DFT results

At the r²SCAN with the gap of HSE06, with independent particles level, triclinic NiV2O6 shows an optical constant k of the film at 248 nm of 1.13 and a film refractive index at 248 nm of 2.74. According to r²SCAN+U with the gap of HSE06, with independent particles, Mg3V2O8 (Cmce) has an optical constant k of the film at 248 nm of 0.10 and a film refractive index at 248 nm of 2.75.